[HSE06, as a correction to r2SCAN+rVV10] chalcopyrite AISe (space group No. 122), (110)-oriented surface: surface HSE06 ionisation potential (IP) for the lowest-energy facet = 5.93 eV, surface HSE06 electron affinity = 4.93 eV
[HSE06, as a correction to r2SCAN+rVV10] Al2GeS4 (space group No. 157), (0001)-oriented surface (remark: from the mean of two unlike faces): surface HSE06 ionisation potential (IP) for the lowest-energy facet = 5.02 eV, surface HSE06 electron affinity = 3.19 eV
[HSE06, as a correction to r2SCAN+rVV10] Ac2GaN3 (space group No. 63), (112)-oriented surface (remark: about 1.4 eV more on a face of like energy; the crystal distorts in a learned potential): surface HSE06 ionisation potential (IP) for the lowest-energy facet = 3.22 eV, surface HSE06 electron affinity = 1.21 eV
[HSE06, as a correction to r2SCAN+rVV10] Cd2GeS4 (space group I-4), (001) surface (remark: about 0.8 eV more on a face of like energy): surface HSE06 ionisation potential (IP) for the lowest-energy facet = 6.40 eV, surface HSE06 electron affinity = 3.50 eV